Calculated properties

compound; space group; functional; volume of the unit cell [Å³]; number of atoms in the cell
Ni4Mg3Si3; Pm; PBEsol; 139.9; 10